First-principles data

Crystal; Symmetry; Theory; Result
Rb2ZnAsH; P21/m; r2SCAN+SOC; cell volume V (10 atoms) 285.5 Å³
Cd3Te4Zn; Amm2, orthorhombic; vdW-DF2; "cell volume V 601.3 Å³; number of formula units Z 2"
NbTiMo2; Cmmm; AM05; conventional cell volume (8 atoms) 127.3 Å³
alumina; Pnma, orthorhombic; MACE-MPA-0 (machine-learned potential); "cell volume (Z = 4) 168.2 Å³; volume per atom 8.409 Å³"
CaNO2Ta; I4/mcm, tetragonal; sX-LDA; "cell volume (20 atoms) 232.3 Å³; volume per atom 11.61 Å³"
Ag8Ca3Sr; Cm, monoclinic; r2SCAN meta-GGA; volume of the unit cell (24 atoms) 567.7 Å³
CaO5V2; Cmcm, orthorhombic; DFT (PBEsol); "conventional cell volume (32 atoms) 454.3 Å³; volume per atom 14.20 Å³"
MgCuPCl; P4/mmm; r2SCAN meta-GGA; unit-cell volume (Z = 1) 69.35 Å³
CuPtCl4; Pbam; r2SCAN+rVV10; "cell volume 544.6 Å³; number of atoms in the cell 24"
La2Ni3; P-3m1, trigonal; DFT (PBE); "unit cell volume (Z = 1) 116.2 Å³; volume per atom 23.24 Å³"
barium aluminate; P6_322, hexagonal; r2SCAN meta-GGA; "volume of the conventional unit cell 208.6 Å³; number of atoms in the cell 14; volume per atom 14.90 Å³"
Mo3Nb2PtTa2; Pmmm, orthorhombic; MACE-MPA-0 (machine-learned potential); "conventional cell volume 135.3 Å³; number of atoms in the cell 8"
Al2CCdGe; P3m1, trigonal; DFT (PBE); "volume of the unit cell (5 atoms) 93.95 Å³; volume per atom 18.79 Å³"
CaLa2Mg; Pmm2, orthorhombic; HSE06 hybrid DFT; volume of the conventional unit cell (4 atoms) 141.6 Å³
LiF2H; R-3m; DFT (PBE); "volume of the unit cell (hexagonal axes) 105.4 Å³; number of atoms in the cell 12"
CrO3V; Cmcm, orthorhombic; r2SCAN+U; unit cell volume (20 atoms) 208.6 Å³
nickel diantimonide; Pa-3, cubic; r2SCAN meta-GGA; "volume of the conventional unit cell 246.8 Å³; number of atoms in the cell 12"
SnHfO4; Cmmm; DFT (PBEsol); "unit cell volume 148.4 Å³; number of atoms in the cell 12"
N4OTi5; Immm, orthorhombic; r2SCAN meta-GGA; "unit-cell volume 190.6 Å³; number of formula units Z 2"
Bi4Hf3O18Rb7Ta; Pm, monoclinic; r2SCAN meta-GGA; conventional cell volume (33 atoms) 606.5 Å³
AsCuF2Ra2; R3m, rhombohedral; DFT (PBEsol); "unit cell volume (hexagonal axes) 421.2 Å³; number of atoms in the cell 18"
CdMgTe2; P3m1, trigonal; MACE-MPA-0+D3(BJ) (machine-learned potential); "volume of the unit cell (4 atoms) 136.9 Å³; volume per atom 34.22 Å³"
CuGa2Ti; P4/mmm, tetragonal; DFT (PBEsol); "volume of the conventional unit cell 56.11 Å³; number of atoms in the cell 4"
Au6InSn; P4/mmm, tetragonal; BLYP; unit cell volume (Z = 1) 169.8 Å³
In2PSb; R3m, rhombohedral; PET-MAD-S 1.6 (machine-learned potential); "unit cell volume (hexagonal axes) 361.3 Å³; number of atoms in the cell 12"
AuIn2Sc3; P4/mmm, tetragonal; DFT (PBEsol); "unit cell volume 124.7 Å³; number of atoms in the cell 6"
molybdenum(III) metaphosphate; Cc, monoclinic; r2SCAN+U; unit cell volume (52 atoms) 692.6 Å³
MgO6PbTi2; Pmm2, orthorhombic; r2SCAN meta-GGA; cell volume (Z = 1) 128.8 Å³
Ga2InP5Y2; I4mm, tetragonal; DFT (PBEsol); unit cell volume (20 atoms) 395.5 Å³
FeRh6Zn; P4/mmm, tetragonal; r2SCAN meta-GGA; "volume of the unit cell 108.5 Å³; number of formula units Z 1"
C12H12CrO6; R3; DFT-LDA; "volume of the conventional unit cell (hexagonal axes) 836.0 Å³; number of formula units Z 3"
AsBi4BrO4; C2/m, monoclinic; DFT (PBE); unit cell volume (20 atoms) 401.5 Å³